Calculations on AsCdP$_{3}$Sn$_{2}$Zn (space group P1) ((001) plane strained biaxially by +2%) with PBEsol yield a strain energy of 5.187 meV/atom and a mean in-plane stress (negative in compression) of 1.675 GPa. With rev-vdW-DF2, we obtain for rhombohedral As$_{2}$Te$_{3}$ (+2.4% strain applied along the [0001] axis) a strain energy of 1.402 meV/atom and an axial stress under uniaxial loading (tensile positive) of 0.642 GPa. With MACE-MPA-0 (machine-learned potential), we obtain for Ag$_{5}$S$_{4}$Sb (space group C2/m) (-2% strain applied along the [100] axis) a strain energy of 0.552 meV/atom and an axial stress under uniaxial loading (tensile positive) of -0.333 GPa. Calculations on CsI$_{2}$KO$_{12}$Ti$_{2}$ (space group C2) ((001) plane strained biaxially by +0.8%) with PET-MAD-S 1.6+D3(BJ) (machine-learned potential) yield a strain energy of 0.447 meV/atom and a mean in-plane stress (negative in compression) of 0.561 GPa. Calculations on Al$_{2}$O$_{9}$Sr$_{3}$Ti (space group P$\bar{3}$m1) ((0001) plane strained biaxially by -0.5%) with MACE-MPA-0 (machine-learned potential) yield a strain energy of 0.505 meV/atom and a mean in-plane stress (negative in compression) of -1.387 GPa. Calculations on Mg3VO4 (space group P2/c) (-2.4% biaxial strain in the (100) plane) with PBEsol (remark: doubtful: two programs disagree under PBEsol) yield a strain energy of 12.15 meV/atom. Calculations on Ba$_{2}$BiO$_{6}$Ta (space group C2/m) (-2% strain applied along the [001] axis) with BEEF-vdW yield a strain energy of 3.314 meV/atom and an axial stress under uniaxial loading (tensile positive) of -3.128 GPa. Calculations on PbS$_{3}$Sn$_{2}$ (space group P$\bar{3}$m1) (-2.25% uniaxial deformation along [1$\bar{1}$00], cell otherwise fixed) with MACE-MPA-0 (machine-learned potential) yield a strain energy of 3.401 meV/atom and an axial stress under uniaxial loading (tensile positive) of -1.926 GPa.